Formula & Space group & Theory & E$_{hull}$ [meV per atom] & Cohesive energy [eV per atom] & Electronic DOS g(E$_{F}$) [per eV per atom] & γ$_{band}$ [mJ/(mol K²)] & Theoretical density [g/cm^3] \\
\hline
tetragonal Cr$_{5}$GeB$_{2}$ & #140 & r2SCAN meta-GGA & 39 & 4.39 & 0.28 & 5.20 & 6.72 \\